First-principles data

formula & space group & functional & result \\
\hline
TaAs & I4$_{1}$md & DFT-r2SCAN & mean coefficient of linear thermal expansion at 100 K 3.6 ×10⁻⁶ K⁻¹; mean coefficient of linear thermal expansion at 200 K 5.5 ×10⁻⁶ K⁻¹; mean coefficient of linear thermal expansion at 300 K 6.0 ×10⁻⁶ K⁻¹; mean coefficient of linear thermal expansion at 400 K 6.2 ×10⁻⁶ K⁻¹; mean coefficient of linear thermal expansion at 500 K 6.4 ×10⁻⁶ K⁻¹; mean coefficient of linear thermal expansion at 700 K 6.5 ×10⁻⁶ K⁻¹ \\
ordered LiTa$_{0.5}$Nb$_{0.5}$O$_{3}$ & R3 & DFT-r2SCAN & mean coefficient of linear thermal expansion at 100 K 4.1 ×10⁻⁶ K⁻¹; mean coefficient of linear thermal expansion at 200 K 9.7 ×10⁻⁶ K⁻¹; mean coefficient of linear thermal expansion at 300 K 12.2 ×10⁻⁶ K⁻¹; mean coefficient of linear thermal expansion at 400 K 13.3 ×10⁻⁶ K⁻¹; mean coefficient of linear thermal expansion at 500 K 13.9 ×10⁻⁶ K⁻¹; mean coefficient of linear thermal expansion at 700 K 14.5 ×10⁻⁶ K⁻¹ \\
HfZrO4 & P-4m2 & DFT-r2SCAN & mean coefficient of linear thermal expansion at 100 K 6.2 ×10⁻⁶ K⁻¹; mean coefficient of linear thermal expansion at 200 K 9.4 ×10⁻⁶ K⁻¹; mean coefficient of linear thermal expansion at 300 K 10.8 ×10⁻⁶ K⁻¹; mean coefficient of linear thermal expansion at 400 K 11.5 ×10⁻⁶ K⁻¹; mean coefficient of linear thermal expansion at 500 K 11.9 ×10⁻⁶ K⁻¹; mean coefficient of linear thermal expansion at 700 K 12.2 ×10⁻⁶ K⁻¹ \\
Hf$_{2}$Si & I4/mcm & DFT-r2SCAN & mean coefficient of linear thermal expansion at 100 K 4.3 ×10⁻⁶ K⁻¹; mean coefficient of linear thermal expansion at 200 K 6.3 ×10⁻⁶ K⁻¹; mean coefficient of linear thermal expansion at 300 K 6.9 ×10⁻⁶ K⁻¹; mean coefficient of linear thermal expansion at 400 K 7.2 ×10⁻⁶ K⁻¹; mean coefficient of linear thermal expansion at 500 K 7.3 ×10⁻⁶ K⁻¹; mean coefficient of linear thermal expansion at 700 K 7.5 ×10⁻⁶ K⁻¹ \\
CrFeP & Pnma & DFT-r2SCAN & mean coefficient of linear thermal expansion at 1000 K 10.5 ×10⁻⁶ K⁻¹; mean coefficient of linear thermal expansion at 1300 K 10.6 ×10⁻⁶ K⁻¹ \\
Ga2SbAs & I-42d & r²SCAN+rVV10 & mean coefficient of linear thermal expansion at 100 K 3.0 ×10⁻⁶ K⁻¹; mean coefficient of linear thermal expansion at 200 K 5.6 ×10⁻⁶ K⁻¹; mean coefficient of linear thermal expansion at 300 K 6.3 ×10⁻⁶ K⁻¹; mean coefficient of linear thermal expansion at 400 K 6.6 ×10⁻⁶ K⁻¹; mean coefficient of linear thermal expansion at 500 K 6.7 ×10⁻⁶ K⁻¹; mean coefficient of linear thermal expansion at 700 K 6.8 ×10⁻⁶ K⁻¹ \\
pseudobrookite-type MgTi$_{2}$O$_{5}$ & - & DFT-r2SCAN & mean coefficient of linear thermal expansion at 1300 K 9.4 ×10⁻⁶ K⁻¹ \\
inverse spinel Zn2SnO4 & Imma & DFT-r2SCAN & mean coefficient of linear thermal expansion at 100 K 2.5 ×10⁻⁶ K⁻¹; mean coefficient of linear thermal expansion at 200 K 5.6 ×10⁻⁶ K⁻¹; mean coefficient of linear thermal expansion at 300 K 7.3 ×10⁻⁶ K⁻¹; mean coefficient of linear thermal expansion at 400 K 8.1 ×10⁻⁶ K⁻¹; mean coefficient of linear thermal expansion at 500 K 8.5 ×10⁻⁶ K⁻¹; mean coefficient of linear thermal expansion at 700 K 8.9 ×10⁻⁶ K⁻¹ \\
Hf$_{3}$Ni$_{2}$Si$_{3}$ & Cmcm & DFT-r2SCAN & mean coefficient of linear thermal expansion at 1000 K 9.0 ×10⁻⁶ K⁻¹; mean coefficient of linear thermal expansion at 1300 K 9.0 ×10⁻⁶ K⁻¹ \\
SiB$_{3}$ & Imma & DFT-r2SCAN & mean coefficient of linear thermal expansion at 100 K 0.6 ×10⁻⁶ K⁻¹; mean coefficient of linear thermal expansion at 200 K 2.1 ×10⁻⁶ K⁻¹; mean coefficient of linear thermal expansion at 300 K 3.6 ×10⁻⁶ K⁻¹; mean coefficient of linear thermal expansion at 400 K 4.7 ×10⁻⁶ K⁻¹; mean coefficient of linear thermal expansion at 500 K 5.5 ×10⁻⁶ K⁻¹; mean coefficient of linear thermal expansion at 700 K 6.3 ×10⁻⁶ K⁻¹ \\
Mn3Pd5 & Cmmm & DFT-r2SCAN & mean coefficient of linear thermal expansion at 100 K 9.3 ×10⁻⁶ K⁻¹; mean coefficient of linear thermal expansion at 200 K 12.4 ×10⁻⁶ K⁻¹; mean coefficient of linear thermal expansion at 300 K 13.1 ×10⁻⁶ K⁻¹; mean coefficient of linear thermal expansion at 400 K 13.4 ×10⁻⁶ K⁻¹; mean coefficient of linear thermal expansion at 500 K 13.5 ×10⁻⁶ K⁻¹; mean coefficient of linear thermal expansion at 700 K 13.6 ×10⁻⁶ K⁻¹ \\